DFT results

Q: What does r²SCAN+rVV10 give for PtF4(010) (Fdd2) on SnF4(001) (I4/mmm), fit 2?
A: The work of separation W_sep is 0.116 J/m², the minimum distance across the interface d_min is 2.59 Å and the dipole potential step across the interface is 0.0313 eV.

Task: estimate the r²SCAN with spin–orbit coupling result for CsCrSe2O8 [P-3, #147].
Answer: magnetic anisotropy energy (MAE) 0.027 meV per magnetic atom